We ran DFT (r2SCAN) on Sr$_{2}$MgCdAs$_{2}$Se (#10) and found that its net magnetic moment is 0.00 μB per formula unit.
We ran r²SCAN+rVV10 on NaCaGeTeSe$_{2}$ (#12) and found that its net moment is 0.00 μB per formula unit.
When Ca2Pt (Pnma) is calculated with DFT (r2SCAN), the total spin moment is 0.00 μB/formula unit.
When K$_{2}$Au$_{7}$Zn$_{3}$ (#187) is calculated with DFT (r2SCAN), the net magnetic moment is 0.00 μB per formula unit.